## CaMnO7P2 (space group P-1, No. 2)
r²SCAN+U results
constant-volume specific heat capacity at 298 K: 0.678 J/(g K)

## CaO8TeZr2 (space group Cmmm, No. 65)
r2SCAN meta-GGA results
constant-volume specific heat capacity at 298 K: 0.471 J/(g K)

## defect chalcopyrite CdGa2Se4 (space group I-4, No. 82)
r²SCAN+rVV10 results
constant-volume specific heat capacity at 298 K: 0.291 J/(g K)

## B4Na3O12Y3 (space group P6_3mc, No. 186)
r2SCAN meta-GGA results
constant-volume specific heat capacity at 298 K: 0.654 J/(g K)